DFT results

DFT-r2SCAN gives Li3Rh2Bi2 (space group R-3m) an energy of formation of -0.4 eV/atom. r2SCAN+rVV10 predicts that trigonal Ac<sub>2</sub>SiCl<sub>2</sub> (space group P-3m1, No. 164) has a quadrupole coupling size (Cl) of 0.140 MHz and a highest NQR line (Cl) of 0.070 MHz. HSE06 with spin–orbit coupling gives triclinic Ba<sub>2</sub>Se<sub>3</sub>S (space group P1, No. 1) a undoped conductivity over relaxation time (best conducting, 900 K) of 0.0027 ×10¹⁸ per Ω m s, a undoped conductivity over relaxation time (second, 900 K) of 0.00017 ×10¹⁸ per Ω m s and a undoped conductivity over relaxation time (third, 900 K) of 2.6e-05 ×10¹⁸ per Ω m s. G0W0 with spin-orbit coupling gives monoclinic ZnGeAsP (space group Cc, No. 9) a computed band gap of 1.6 eV. DFT-r2SCAN gives a (110) slab of tetragonal HfTi<sub>2</sub>Pt<sub>4</sub>Sb<sub>4</sub> (space group I-42m, No. 121) (top layer Pt, then Ti<sub>2</sub>Sb<sub>2</sub>, from the bulk band edges) a surface electron affinity of 3.8 eV. DFT-r2SCAN gives La2Ir4GaSb3 (space group P-4m2) an electrons per atom (filled shells, Ga 4s) of 1.2, a band centre from the Fermi level (filled shells, Ga 4s) of -6.83 eV, an electrons per atom (filled shells, Ga 4p) of 2.1, a band centre from the Fermi level (filled shells, Ga 4p) of -3.36 eV, an electrons per atom (filled shells, Sb 5s) of 1.4 and a band centre from the Fermi level (filled shells, Sb 5s) of -10.68 eV. r2SCAN+U gives monoclinic CsMnGa<sub>2</sub>(PO<sub>4</sub>)<sub>3</sub>·2H<sub>2</sub>O (space group C2/c, No. 15) an electrons per atom (filled shells, O 2p) of 5.0 and a band centre from the valence band top (filled shells, O 2p) of -4.06 eV. DFT-r2SCAN gives orthorhombic KTb<sub>2</sub>CuS<sub>4</sub> (space group Cmcm, No. 63) (absolute temperature 300 K) a lattice thermal conductivity (a) of 4.6 W/(m K), a lattice thermal conductivity (b) of 2.1 W/(m K) and a lattice thermal conductivity (c) of 2.5 W/(m K). r2SCAN+rVV10 shifted to the HSE06 gap gives monoclinic CsHS<sub>3</sub> (space group P2<sub>1</sub>, No. 4) a refractive index at 589 nm (at 7° from c) of 1.95, a refractive index at 589 nm (along b) of 2.04 and a refractive index at 589 nm (nearly perpendicular to the bc plane) of 2.11. DFT-r2SCAN gives monoclinic KZn₄(BO₃)₃ (space group P2/c, #13) (at 300 K) a lattice thermal conductivity (b) of 1.2 W/(m K) and a lattice thermal conductivity (c) of 0.71 W/(m K). r2SCAN+rVV10 shifted to the HSE06 gap predicts that monoclinic UGeI<sub>6</sub> (space group C2/m, No. 12) has a refractive index at long wavelengths of 2.34, an electronic permittivity of 5.46, a refractive index at 589 nm of 2.53, a birefringence at long wavelengths of 0.187, a birefringence at 589 nm of 0.317 and an onset of direct absorption at 1 per μm of 2.24 eV. DFT-r2SCAN predicts that orthorhombic CuPtRhS<sub>4</sub> (space group Imma, No. 74) has a hole mass (along a) of 1.3 m_e, a hole mass (along b) of 2.9 m_e and a hole mass (along c) of 3.2 m_e. DFT-HSE06 gives cubic Fr<sub>2</sub>Mg<sub>2</sub>(SO<sub>4</sub>)<sub>3</sub> (space group P2<sub>1</sub>3, No. 198) a computed least direct gap of 7.54 eV, a computed band gap with spin-orbit coupling of 7.51 eV, a density of 4.78 g/cm³ and an energy above competing phases of 0 meV/atom. r2SCAN+rVV10 predicts that SrCa2InO (space group P4/mmm) has a reflectance (450 nm) of 36 %, a reflectance (550 nm) of 34 %, a reflectance (633 nm) of 28 % and a reflectance (650 nm) of 28 %. DFT-r2SCAN predicts that a (0001) slab of rhombohedral dititanium trisulfide (space group R-3, No. 148) (top layer half a plane of Ti, then 3 S) has a surface energy of 0.8 J/m2. r2SCAN+rVV10 predicts that the Al(110)–single-layer ZrSe<sub>2</sub> interface has a unrelaxed work of separation of 0.772 J/m², a spacing of 2.487 Å, a work function of the contact of 4.081 eV and a change of vacuum level on adding the sheet of 0.933 eV.